Computed values

Crystal  Symmetry  Method  Remark  Result
Al₇NP₆  I-4m2, No. 119  HSE06  -  conventional cell volume (28 atoms) 522.0 Å³
Ag2SiSSe2  Cmc21  r2SCAN  -  conventional cell volume 559.0 Å³; number of atoms in the cell 24
Cd2SnSiAs4  I-42m  BEEF-vdW  -  conventional cell volume 441.8 Å³; number of atoms in the cell 16; volume per atom 27.61 Å³
manganese selenide  P6₃/mmc, No. 194  r2SCAN  not the ground state; doubtful: it relaxed to a cell whose proportions differ from the given one's by over 8%  conventional cell volume (4 atoms) 82.75 Å³
zinc-blende gallium arsenide  -  PBEsol  -  conventional cell volume (Z = 4) 181.6 Å³
Pt2ThO6  P-31m  r2SCAN  -  conventional cell volume 118.7 Å³; number of atoms in the cell 9; volume per atom 13.19 Å³
V₂Mo₂O₁₁ (vanadium molybdenum oxide)  P1, No. 1  r2SCAN+U  -  conventional cell volume 200.4 Å³; number of formula units Z 1
KSrBi₂O₆ (potassium strontium bismuth oxide)  P2₁/m, No. 11  r2SCAN  -  conventional cell volume 301.2 Å³; number of formula units Z 2
Ag₂CdGeS₄  Pc, No. 7  HSEsol  -  conventional cell volume (16 atoms) 357.9 Å³; volume per atom 22.37 Å³
NaLi₃Cl₄ (sodium lithium chloride)  Pm-3m, No. 221  PET-OMat-S (machine-learned potential)  -  conventional cell volume 150.4 Å³; number of atoms in the cell 8; volume per atom 18.80 Å³
CaPr₇Nb₈O₃₂ (calcium praseodymium niobium oxide)  C2, No. 5  r2SCAN  -  conventional cell volume (Z = 2) 1304 Å³
rhombohedral boron carbide  R-3m, No. 166  r2SCAN, at 300 K with vibrations  -  conventional cell volume (hexagonal axes, 45 atoms) 336.1 Å³; volume per atom 7.470 Å³
Au-Cu compound Au₅Cu  R32, No. 155  PET-OMAD-S (machine-learned potential)  -  conventional cell volume (hexagonal axes) 290.9 Å³; number of formula units Z 3; volume per atom 16.16 Å³
La4PtIn3  Pmm2  MACE-MPA-0 (machine-learned potential)  doubtful: it relaxed to a cell whose proportions differ from the given one's by over 8%  conventional cell volume (Z = 1) 245.5 Å³
Sb₄SnGe₇  P2, No. 3  PBEsol  -  conventional cell volume 268.0 Å³; number of atoms in the cell 12; volume per atom 22.34 Å³
ZrRhAs (zirconium rhodium arsenide)  P4/nmm, No. 129  HISS  -  conventional cell volume (Z = 2) 117.8 Å³; volume per atom 19.63 Å³
Hg4CdSe5  I-4m2  r2SCAN+rVV10  -  conventional cell volume 577.6 Å³; number of formula units Z 2; volume per atom 28.88 Å³
Ta-Ag-Au compound Ta₆Ag₃Au  Amm2, No. 38  SevenNet-l3i5 (machine-learned potential)  -  conventional cell volume (Z = 2) 365.1 Å³
Y-Sc-Au-Ga compound YScAuGa  F-43m, No. 216  PBEsol  -  conventional cell volume (Z = 4) 330.5 Å³
antifluorite beryllium carbide  -  HSE06  -  conventional cell volume (12 atoms) 79.80 Å³; volume per atom 6.650 Å³
TiAsO₄F  C2/m, No. 12  PBEsol  -  conventional cell volume 386.2 Å³; number of formula units Z 4
Ca-Y-Sn compound CaY₂Sn  P4/mmm, No. 123  PBEsol  -  conventional cell volume 111.1 Å³; number of formula units Z 1; volume per atom 27.77 Å³
Pd2B  P63/mmc  LDA  -  conventional cell volume (Z = 2) 71.26 Å³; volume per atom 11.88 Å³
TlTaS₃ (thallium tantalum sulfide)  R-3, No. 148  r2SCAN+rVV10  -  conventional cell volume (hexagonal axes) 767.4 Å³; number of formula units Z 6; volume per atom 25.58 Å³
Y2AsO2  I4/mmm  LDA  -  conventional cell volume 171.0 Å³; number of formula units Z 2
CrVO4-type iron vanadate  -  r2SCAN  -  conventional cell volume (Z = 4) 284.4 Å³; volume per atom 11.85 Å³
Y-Ag-Ga-Al compound YAgGa₂Al₂  P-3m1, No. 164  r2SCAN  -  conventional cell volume (6 atoms) 111.1 Å³
VAl5  P6322  r2SCAN  -  conventional cell volume (12 atoms) 181.2 Å³
Mn-Fe-Pd-Ni compound MnFe₄Pd₂Ni  P4/mmm, No. 123  PBEsol  -  conventional cell volume (8 atoms) 98.88 Å³
Mg₇ZnGe₄ (magnesium zinc germanide)  P-43m, No. 215  PET-OMAD-S (machine-learned potential)  -  conventional cell volume 250.6 Å³; number of atoms in the cell 12
Tb-Ru-Cu compound TbRuCu  Imma, No. 74  r2SCAN  -  conventional cell volume 202.9 Å³; number of atoms in the cell 12
face-centered cubic palladium  -  PBEsol  -  conventional cell volume (4 atoms) 58.27 Å³